First-principles data

Q: What does DFT-HSE06 give for F5 Tl2 V1 in C2/c?
A: The calculated min. direct gap is 3.56 eV and the calculated Eg (with SOC) is 3.54 eV.